Computed values

Si2H4O2SSe (space group Pc)
functional: rVV10
unit cell volume: 295.3 Å³
number of formula units Z: 2

half-Heusler SnPdHf
functional: PET-OMat (a learned potential that was trained on PBE), at its own relaxed structure and not DFT's
unit cell volume (Z = 4): 257.3 Å³

SrSi2 (space group P-3m1)
functional: mBEEF
unit cell volume: 70.49 Å³
number of atoms in the cell: 3

WSb14O24 (space group P1)
functional: r2SCANh
unit cell volume: 710.6 Å³
number of formula units Z: 1

Hf3NbCN2 (space group I4mm)
functional: r2SCAN+rVV10
unit cell volume (14 atoms): 183.8 Å³
volume per atom: 13.13 Å³

Au2GeSTe2 (space group P3m1)
functional: DFT-LDA
unit cell volume: 126.8 Å³
number of formula units Z: 1
volume per atom: 21.13 Å³

SnZn4Se4Te (space group R3m)
functional: rev-vdW-DF2
unit cell volume (hexagonal axes): 777.1 Å³
number of formula units Z: 3

Al3Ga5Sb8 (space group Amm2)
functional: DFT (r2SCAN)
unit cell volume: 932.4 Å³
number of atoms in the cell: 32